mBEEF run on RuNb₂Ti₂ (space group I4/mmm, tetragonal) finished: E_f = -0.32 eV per atom